[r2SCAN+rVV10 shifted to the HSE06 gap] C8H24MnN2Se10Sn4 (space group I-4): n(E ⊥ c) at 589 nm = 2.36, index of refraction for c-polarized light (589 nm) = 2.40